DFT results

crystal & space group & functional & result \\
\hline
KO₃Br & R3m & LAK & unit cell volume (hexagonal axes, 15 atoms) 249.5 Å³; volume per atom 16.64 Å³ \\
Os₂MgO₆ & Pnn2 & HSE & unit cell volume (Z = 2) 205.0 Å³ \\
MgB₂GeN₄ & I4̄2m & PET-MAD-S 1.6 (machine-learned potential) & unit cell volume 135.4 Å³; number of atoms in the cell 16 \\
Mo4C2SiGe & P-6m2 & TM & unit cell volume 103.0 Å³; number of atoms in the cell 8 \\
Tl₂AuAgO₄ & P6̄m2 & GGA-PBEsol & unit cell volume 129.3 Å³; number of formula units Z 1 \\
Al₆Zn₄AgMg & C2/m & PET-OMAD-S (machine-learned potential) & unit cell volume (Z = 2) 383.4 Å³ \\
MnBaSi & P4/nmm & r2SCAN+D3(BJ) & unit cell volume 178.7 Å³; number of atoms in the cell 6 \\
NiRhCa & Imma & GGA-PBEsol & unit cell volume 191.1 Å³; number of atoms in the cell 12 \\